Al₃Co₂ (P3̄m1) | PET-OMat-S (machine-learned potential) | volume of the conventional unit cell: 68.33 Å³ | number of atoms in the cell: 5
Cd₆S₂Se₃Te (P3m1) | DFT (PBEsol) | volume of the conventional unit cell: 336.0 Å³ | number of atoms in the cell: 12 | volume per atom: 28.00 Å³